Calculated properties

Q: What does DFT (r2SCAN) give for orthorhombic Ga₂Te₃ [Imm2]?
A: The frequency of the lowest Γ-point optical mode (negative values denote imaginary frequencies) is 33.15 cm⁻¹.

Q: What does DFT (PBEsol) give for ZrTi3S8 [R-3m] (at 6 GPa) (remark: doubtful)?
A: The frequency of the lowest Γ-point optical mode (negative values denote imaginary frequencies) is 76.14 cm⁻¹.

Task: estimate the PET-MAD-S 1.6 (machine-learned potential) result for trigonal Cs₃H₂F [P3̄m1].
Answer: frequency of the lowest Γ-point optical mode (negative values denote imaginary frequencies) 37.70 cm⁻¹

Q: What does DFT (PBEsol) give for monoclinic Co₃Ag₂Ni [C2/m]?
A: The frequency of the lowest Γ-point optical mode (negative values denote imaginary frequencies) is 96.52 cm⁻¹.